Simulation summary

formula; case; functional; remark; density of states mass of all valleys at 300 K [m_e]; effective density of states at 300 K [×10¹⁹ per cm³]; modelled Seebeck coefficient at 1e18 per cm3 at 300 K [μV/K]; modelled highest power factor at 300 K [μW/(cm K²)]; electronic permittivity; static permittivity
A-type lanthanum(III) oxide; electron transport; PBEsol on HSE06 bands; The power factor isn't converged with the carriers' mesh of wavevectors; 1.9; 6.6; -530; 4.1; 4.20; 28.4